At the r2SCAN level, the Zr-Ni-In compound ZrNiIn<sub>5</sub> (P4/mmm) shows an elastic constant (C11) of 134 GPa, an elastic constant (C12) of 42.7 GPa, an elastic constant (C13) of 75.8 GPa, an elastic constant (C33) of 116 GPa, an elastic constant (C44) of 18.8 GPa and an elastic constant (C66) of 39.9 GPa. At the r2SCAN+U level, a (010) slab of Y<sub>2</sub>MgVO<sub>6</sub> (yttrium magnesium vanadium oxide) (P2<sub>1</sub>/c) (terminated by 2 O over Y) shows an outer atoms move out from slab middle (O) of -0.24 Å. At the r2SCAN+D3(BJ) level, YVOSe2 (C2/m) (at 10 GPa) shows a volume of 16 Å³/atom. According to r2SCAN, a-B<sub>24</sub>Co<sub>35</sub>Fe<sub>27</sub>Si<sub>14</sub> (remark: a learned potential made the glass) has a density of 7.14 g/cm³.